crystal, space group, theory, average Bader volume of Ca [Å3], average Bader volume of Ir [Å3], average Bader volume of Ge [Å3], average Bader volume of Si [Å3]
CaIr6Ge3Si, P-6m2, r2SCAN meta-GGA, 12.3, 18.4, 13.2, 7.1